First-principles data

Calculations on TaV3Ir2Co4 [Pmc21] with SevenNet-0 (machine-learned potential) yield a unit cell volume of 261.7 Å³ and a number of formula units Z of 2.
With PET-OMat-S (machine-learned potential), we obtain for AgPt2 [#10] a cell volume V (Z = 2) of 96.92 Å³.
With HSE06, we obtain for BeMgZn2Te4 [P-42m] a unit cell volume of 226.3 Å³ and a number of atoms in the cell of 8.
Calculations on cubic scandium trifluoride with LDA yield a volume of the conventional unit cell (Z = 1) of 62.70 Å³.